orthorhombic Ca₂GaAl (space group Cmcm) was studied in GGA-PBEsol (remark: without LO-TO splitting), where its highest Γ-point phonon frequency equals 319 1/cm.
trigonal Al₂VF₉ (space group P3̄m1) was studied in r2SCAN+U (remark: without LO-TO splitting), where its highest Γ-point phonon frequency equals 751 1/cm.
orthorhombic V₂Rh₃ (space group Immm) (at 4 GPa) was studied in GGA-PBEsol (remark: without LO-TO splitting), where its highest Γ-point phonon frequency equals 269 1/cm.
monoclinic Gd₂Si₂O₇ (space group C2/m) (-0.75% biaxial strain in the (100) plane) was studied in HSE (remark: without LO-TO splitting), where its highest Γ-point phonon frequency equals 1068 1/cm.
Within r²SCAN, KBe2B3O7 (space group C2/c) (remark: without LO-TO splitting) is found to have a highest Γ-point phonon frequency of 1493 1/cm.
Within GGA-PBEsol, In3GaSb4 (space group I-42m) (remark: without LO-TO splitting) is found to have a highest Γ-point phonon frequency of 202 1/cm.
Within PET-OMat-S (machine-learned potential), rhombohedral NaAcSeTe (space group R3m) (remark: without LO-TO splitting) is found to have a highest Γ-point phonon frequency of 144 1/cm.
trigonal SrH₂CdO₂Cl₂ (space group P3m1) was studied in GGA-PBEsol (remark: without LO-TO splitting), where its highest Γ-point phonon frequency equals 3614 1/cm.
Within MACE-MPA-0 (machine-learned potential), tetragonal ScNb₂Mn₃ (space group P4/mmm) (at 4 GPa) (remark: without LO-TO splitting) is found to have a highest Γ-point phonon frequency of 245 1/cm.
tetragonal Ni₂B (space group I4/mcm) (at 6 GPa) was studied in GGA-PBEsol (remark: without LO-TO splitting), where its highest Γ-point phonon frequency equals 520 1/cm.
Within HISS, monoclinic Au₂Ga₂S₃Se (space group C2) (on the lattice of Ag2Ga2S3Se) (remark: without LO-TO splitting) is found to have a highest Γ-point phonon frequency of 365 1/cm.
Within r²SCAN, beta-LiUO₂(AsO₄) (remark: without LO-TO splitting) is found to have a highest Γ-point phonon frequency of 942 1/cm.
HfZrO4 (space group I41/a) was studied in r²SCAN (remark: without LO-TO splitting), where its highest Γ-point phonon frequency equals 712 1/cm.
cubic V₂MoCr (space group F4̄3m) (+1.5% biaxial strain in the (001) plane) was studied in PET-OMat-S (machine-learned potential) (remark: without LO-TO splitting), where its highest Γ-point phonon frequency equals 295 1/cm.
tetragonal CoIn₂ (space group I4/mcm) was studied in HSE (remark: doubtful; without LO-TO splitting), where its highest Γ-point phonon frequency equals 237 1/cm.
Within GGA-PBEsol, Ge7C (space group Cm) (on the lattice of Si7C) (remark: without LO-TO splitting) is found to have a highest Γ-point phonon frequency of 659 1/cm.